Calculated properties

orthorhombic Sr4N2S (space group Cmcm, orthorhombic) by r2SCAN shifted to the HSE06 gap => refractive index in the long-wavelength limit 2.38, electronic part of the relative permittivity (εel) 5.69, real part of the complex refractive index at 589 nm 2.80, long-wavelength birefringence 0.134, optical birefringence at 589 nm 0.453, direct absorption onset at α = 1 μm⁻¹ 1.66 eV
C24H36CoN2O8 (space group P1) by r2SCAN+rVV10 shifted to the HSE06 gap => refractive index in the long-wavelength limit 1.57, electronic part of the relative permittivity (εel) 2.48, real part of the complex refractive index at 589 nm 1.59, long-wavelength birefringence 0.057, optical birefringence at 589 nm 0.061, Vd 63